Crystal & Space group & System & Theory & Result & observed \\
\hline
SnPtS3Se & C2/m & Al substituting for Pt, 1 in 8 & HSE06 & computed widest gap near the Fermi level 1.553 eV; computed gap between filled and empty levels 0.000 eV & - \\
tricalcium divanadate (Ca$_3$V$_2$O$_8$) & C2/m, monoclinic & lead atom occupying a calcium lattice site (site 2 of 2), 1 in 12 & HSE06 & computed widest gap near the Fermi level 5.011 eV; computed gap between filled and empty levels 5.011 eV & undoped Ca3V2O8 (R3c): optical gap 3.5 eV (fundamental absorption boundary, optical absorption) \\
Ag1 As2 In3 S2 & P$\bar{4}$m2, tetragonal & - & HSEsol & computed widest gap near the Fermi level 0.546 eV; computed gap between filled and empty levels 0.546 eV & - \\
F4 In2 Pb1 & - & neutral lead vacancy in a sheet, 28-atom cell & HISS & computed widest gap near the Fermi level 1.698 eV; computed gap between filled and empty levels 0.663 eV; net spin moment of the cell 0.000 μB; largest spin moment on one atom 0.210 μB & - \\
calcium metaborate (CaB$_2$O$_4$) & P1, triclinic & neutral oxygen vacancy (site 4 of 4), 28-atom cell & PBEsol+D3 & computed widest gap near the Fermi level 3.561 eV; computed gap between filled and empty levels 3.561 eV & - \\
ordered BeSe$_{0.5}$Te$_{0.5}$ & P$\bar{4}$m2, tetragonal & antimony atom occupying a selenium lattice site, 1 in 16 & LDA & computed widest gap near the Fermi level 1.424 eV; computed gap between filled and empty levels 0.000 eV & - \\
Li1 Rh1 Sn1 Zr1 & F$\bar{4}$3m, cubic & - & HSE12s & computed widest gap near the Fermi level 1.604 eV; computed gap between filled and empty levels 1.604 eV & - \\
ordered Mg$_{0.375}$Zn$_{0.625}$O & R3m, rhombohedral & - & mBJ & computed widest gap near the Fermi level 2.868 eV; computed gap between filled and empty levels 2.868 eV & - \\